{"formula": "ZnPoO3", "sg": "R3c", "xc": "r2SCAN+D4", "cell volume V (hexagonal axes) [Å³]": 389.1, "number of formula units Z": 6}
{"formula": "Pb2In2Ba3", "sg": "Immm", "xc": "r2SCAN", "cell volume V [Å³]": 553.1, "number of atoms in the cell": 14, "volume per atom [Å³]": 39.51}
{"formula": "Pd2GeSi", "sg": "P2_1", "xc": "PBE", "cell volume V [Å³]": 127.1, "number of formula units Z": 2}
{"formula": "Cu4TlS3", "sg": "P4/mmm", "xc": "r2SCAN", "cell volume V (Z = 1) [Å³]": 140.0}
{"formula": "MgGa3", "sg": "P4/mmm", "xc": "PET-OMAD-S (machine-learned potential)", "cell volume V (Z = 1) [Å³]": 70.87, "volume per atom [Å³]": 17.72}
{"formula": "KBC", "sg": "P63/mmc", "xc": "WC", "cell volume V [Å³]": 67.59, "number of atoms in the cell": 6, "volume per atom [Å³]": 11.27}
{"formula": "SrAlGa4", "sg": "P6/mmm", "xc": "AM05", "cell volume V (Z = 1) [Å³]": 119.6}
{"formula": "Ca4SiGe7", "sg": "R3m", "xc": "PET-OMat-S (machine-learned potential)", "cell volume V (hexagonal axes) [Å³]": 873.9, "number of formula units Z": 3, "volume per atom [Å³]": 24.28}